{"formula": "Sr2Ni3CuSi2", "sg": "P3m1, #156", "case": "(0001) surface, outermost layer half a plane of Sr, subsurface Ni and, on the other side, outermost layer half a plane of Sr, subsurface Cu", "xc": "r²SCAN", "mean E_surf [J m⁻²]": 1.06, "mean tensile surface stress τ (in-plane average) [N/m]": 0.7}
{"formula": "Bi7Nb3O18", "sg": "P1, #1", "case": "(0 1 0) surface, outermost layer O, subsurface BiO and, on the other side, outermost layer O, subsurface NbO", "xc": "r²SCAN", "mean E_surf [J m⁻²]": 0.63, "mean tensile surface stress τ (in-plane average) [N/m]": 0.2}